According to OFR2, monoclinic GeHfO₈Ti₂ [C2/m, #12] has a unit cell volume (Z = 2) of 254.4 Å³ and a volume per atom of 10.60 Å³.
According to DFT-HSE06, monoclinic C₂LiSe₂ [C2/m, #12] has a unit cell volume (20 atoms) of 433.1 Å³.
At the DFT (LDA) level, wurtzite CuI [P6₃mc, #186] shows a unit cell volume (4 atoms) of 101.2 Å³.
At the MACE-MPA-0 (machine-learned potential) level, tetragonal Al₅Cu₄Fe [P4/mmm, #123] shows a unit cell volume of 128.2 Å³ and a number of atoms in the cell of 10.
According to rev-vdW-DF2, orthorhombic CaCuSnZn₂ [Fmm2, #42] has a unit cell volume (20 atoms) of 412.8 Å³ and a volume per atom of 20.64 Å³.
At the PET-OMat-S (machine-learned potential) level, tetragonal K₂NiO₂Se₂Sr₂ [I4/mmm, #139] shows a unit cell volume of 392.1 Å³, a number of atoms in the cell of 18 and a volume per atom of 21.78 Å³.
At the DFT-r2SCAN level, rhombohedral C₃OS₄Sc₈ [R-3m, #166] shows a unit cell volume (hexagonal axes, Z = 3) of 716.2 Å³.
At the r2SCAN+rVV10 level, cubic Au₂S [Pn-3m, #224] shows a unit cell volume (6 atoms) of 144.7 Å³.